Simulation summary

Crystal	Space group	Case	Functional	Remark	Result
monoclinic Ag₅InF₈	No. 12	-	r²SCAN	-	shear modulus of elasticity 7.2 GPa; modulus of elasticity 20.6 GPa; lateral contraction ratio ν 0.43; crystal density 6.11 g/cm^3; bulk modulus under hydrostatic loading 41.1 GPa; universal anisotropy index (5G_V/G_R + K_V/K_R − 6) 3.5
tetragonal CmPoBr	No. 129	-	r²SCAN+rVV10	-	E above hull 45 meV per atom; cohesive energy E_c 4.24 eV per atom; crystal density 9.98 g/cm^3; net magnetisation 7 μB per formula unit; formation energy with SOC -1.462 eV per atom
rhombohedral SrNiAu₂	No. 160	-	r²SCAN	-	atomic volume 22 Å3/atom
triclinic CaBi₆V₄O₂₀	No. 2	Sn-for-Bi substitution, site 2i at 0.2 0.71 0.67	DD-RSH-CAM	-	E(-/+) - E_VBM 2.84 eV; E_CBM - E(-/+) 2.11 eV
orthorhombic MnInCrO₄	No. 74	-	r²SCAN+U	-	mean Bader atomic volume of manganese 12.6 Å3; mean Bader atomic volume of indium 11.3 Å3; mean Bader atomic volume of chromium 7.9 Å3; mean Bader atomic volume of oxygen 13.0 Å3
Fm-3m Ag(111) on P63/mmc Na3As(10-10), fit 2	-	-	r²SCAN+rVV10	-	shortest nearest-neighbor distance across the interface 2.74 angstrom; interface dipole potential step ΔV 2.29 eV
monoclinic Li₃Co₃CrO₈	No. 12	-	r²SCAN+U shifted to the HSE06 gap	-	n_∞ 2.40; electronic dielectric constant 5.77; refractive index at a wavelength of 589 nm 2.48; Δn(λ → ∞) 0.499; optical birefringence at 589 nm 0.367; absorption threshold for vertical transitions at α = 1 μm⁻¹ 1.83 eV
trigonal BeF₂(101̄0)/rhombohedral AlF₃(112̄0), fit 2	-	-	r²SCAN+rVV10	-	shortest nearest-neighbor distance across the interface 1.53 angstrom
rhombohedral InGaPAs	No. 160	-1.5% biaxial strain in the (0001) plane	CHGNet 0.3.0 (machine-learned potential)	-	frequency of the lowest Γ-point optical mode (negative values denote imaginary frequencies) 16.42 cm-1
orthorhombic SnSb₂	No. 65	-	r²SCAN+rVV10	-	total magnetic moment per atom 0.0 μB per atom
hexagonal HoAgSn	No. 186	(101̄2) facet, top layer a half layer of Ag, then Sn	r²SCAN	-	WF 4.1 eV
cubic MnFeIrAl	No. 216	-	r²SCAN	-	interband part of Im ε(ω) at a photon energy of 0.5 eV 51; interband part of Im ε(ω) at a photon energy of 0.75 eV 41; interband part of Im ε(ω) at a photon energy of 1 eV 28; interband part of Im ε(ω) at a photon energy of 1.25 eV 21; interband part of Im ε(ω) at a photon energy of 1.5 eV 20; interband part of Im ε(ω) at a photon energy of 2 eV 23
orthorhombic CaLa₅Ag₆	No. 65	-	r²SCAN	-	shortest Ca–Ag bond length 3.26 angstrom; shortest La–Ag bond length 3.26 angstrom
monoclinic BiSbSeTe₂	No. 12	-	r²SCAN+D3(BJ)	-	frequency of the lowest Γ-point optical mode (negative values denote imaginary frequencies) 37.58 cm-1
tetragonal CuAlGeTe₄	No. 82	hole carriers	HSE06 + SOC	-	(S²σ/τ)_max at T = 300 K subject to abs(S) ≥ 100 μV/K 4.8 ×10¹⁰ W/(m K² s); (S²σ/τ)_max at T = 600 K subject to abs(S) ≥ 100 μV/K 21 ×10¹⁰ W/(m K² s)
SnTe	R3m	electrons	r²SCAN + SOC	The undoped crystal's own electrons and holes change the coefficient by 10 μV/K or more up to 10¹⁸ per cm³ at 300 K, up to 10¹⁹ at 600 K and up to 10²⁰ at 900 K, and the second set's often at heavier doping and lower temperature too. Those values, of which some even have their sign reversed, hang on the gap, and on giving electrons and holes the same relaxation time. r2SCAN usually makes a gap too narrow. HSE06 gives these bands a gap of 0.23 eV	Seebeck coefficient at 600 K and a carrier concentration of 1e+20 cm⁻³ -175 μV/K; Seebeck coefficient at 600 K and a carrier concentration of 1e+21 cm⁻³ -116 μV/K
triclinic BaLa₇Mg₅Nb₃O₂₄	No. 1	-	r²SCAN	-	shortest Nb–O bond length 1.93 angstrom; shortest Mg–O bond length 2.01 angstrom; shortest La–O bond length 2.31 angstrom; shortest Ba–O bond length 2.53 angstrom
rhombohedral Mg₂Zn₃S₄Te	No. 160	+0.75% biaxial strain in the (0001) plane	r²SCAN+rVV10+SOC	-	atomic volume 23 Å3/atom
rhombohedral Tl₃Np₃ZrS₈	No. 166	-	r²SCAN+rVV10	-	E above hull 45 meV per atom; cohesive energy E_c 5.04 eV per atom; crystal density 6.68 g/cm^3; formation energy with SOC -1.451 eV per atom
Y2Rh3Al5	Cmc21	-	r²SCAN	-	Y 4d PDOS at E_F (states/eV/Y atom) 0.62; Rh 4d PDOS at E_F (states/eV/Rh atom) 0.38; Al 3p PDOS at E_F (states/eV/Al atom) 0.39
tetragonal Fr₃Cu₂Cl₆	No. 139	-	r²SCAN+rVV10	-	Cu 3d PDOS at E_F (states/eV/Cu atom) 0.45; Cl 3p PDOS at E_F (states/eV/Cl atom) 0.074
orthorhombic ZrTi₇C₂N₂	No. 44	-	r²SCAN	-	crystal density 5.021 g/cm^3; average nearest-neighbor distance ⟨d_NN⟩ 2.097 angstrom; unit-cell parameter a 6.236 angstrom; unit cell dimension b 7.029 angstrom; lattice parameter c 7.217 angstrom; mean interatomic distance between zirconium and its 3 nearest neighbouring atoms 2.228 angstrom
orthorhombic La₁₁Ag₉Au₄	No. 65	-	r²SCAN	-	occupation n_5d per La atom 2.3; occupied La 5d band centre relative to E_F -1.93 eV; occupation n_4f per La atom 0.2; occupied La 4f band centre relative to E_F -1.88 eV; occupation n_4d per Ag atom 9.7; occupied Ag 4d band centre relative to E_F -4.88 eV
triclinic BaBi₆O₄(PO₄)₄	No. 2	-	r²SCAN	-	maximum phonon wavenumber 1114 cm-1; zone-center wavenumber ν_LO of the highest longitudinal mode 1113 cm-1; average phonon frequency 398 cm-1; Debye temperature Θ_D based on the mean phonon frequency ⟨ω⟩ 763 K; largest gap in the vibrational density of states (VDOS) 319 cm-1; zero-point vibrational energy 74.0 meV per atom